Simulation summary

formula; space group; system; method; remark; result
AuGa/ZnO (101̄0); -; -; r²SCAN; -; interface energy 0.77 J/m^2
InAsSe3; Cmc21; In vacancy, in the growth that favours it most; r2SCAN+rVV10 with HSE06 band edges; further charges may be stable; "defect formation energy of the +3 charge state for EF at the valence band edge 0.69 eV; defect formation energy of the +1 charge state for EF at the valence band edge 0.85 eV; defect formation energy of the -1 charge state for EF at the valence band edge 1.95 eV; defect formation energy of the -3 charge state for EF at the valence band edge 2.43 eV"
rhombohedral GeSe; -; H interstitial defect (Hᵢ); r2SCAN+rVV10, against HSE06's band edges; -; "defect donor level below the conduction band edge 0.30 eV; acceptor level position above Ev 0.35 eV; depth of the defect's deepest level from the nearer band edge 0.30 eV; defect formation energy of interstitial hydrogen in the +1 charge state for EF at the top of the valence band 1.25 eV"
La₂Ir₂CuSi₃; Amm2, #38; -; r²SCAN; -; "free-carrier plasma energy without interband screening 3.14 eV; minimum principal-axis bare plasma energy ħω_p,min 2.35 eV; lowest plasmon energy ħω_pl 15.12 eV; total solar absorptance of an opaque surface 51 %; VLT (10 nm film) 27 %; width of the hyperbolic region 0.00 eV"
Ni₇InSb₂; I4/mmm, #139; -; r²SCAN; -; "interband contribution to ε2 at 3 eV 9.4; interband contribution to ε2 at 5 eV 7.0"
Ni2InSn; Cmcm; -; PBEsol; -; average volume per atom 15 Å³ per atom
Ba₂AuAl₃; Fmmm, #69; -; r²SCAN; -; "interband contribution to ε2 at 0.5 eV 38; interband contribution to ε2 at 0.75 eV 27; interband contribution to ε2 at 1 eV 28; interband contribution to ε2 at 1.25 eV 23; interband contribution to ε2 at 1.5 eV 14; interband contribution to ε2 at 2 eV 5.7"
rhombohedral Al₂O₃ (0001)/orthorhombic Sb₂Se₃ (100) heterojunction; -; -; r2SCAN+rVV10 with HSE06 band edges; -; "valence band offset of the film with respect to the substrate -0.903 eV; conduction band offset of the film with respect to the substrate 5.95 eV"
NpAsS; P2₁/m, #11; 237Np Mössbauer parameters; r²SCAN; -; isomeric shift of Np referred to NpAl₂ 23 mm/s
In₅AlAs₆; Pmm2, #25; -; PBEsol; -; formation enthalpy -0.2 eV/atom
Cs₂LiScI₆; P3̄m1, #164; p-type transport; HSE06+SOC; -; "maximum S²σ/τ at room temperature 11 ×10¹⁰ W/(m K² s); maximum S²σ/τ at 600 K 25 ×10¹⁰ W/(m K² s); maximum S²σ/τ at 900 K 33 ×10¹⁰ W/(m K² s)"
W4Mo3; C2/m; -; WC; -; N(E) within ~0.4 eV of EF 0.552 states/eV per atom